First-principles data

Within HSE06, In2Se in R-3m is found to have a theoretical bandgap energy of 0.00 eV.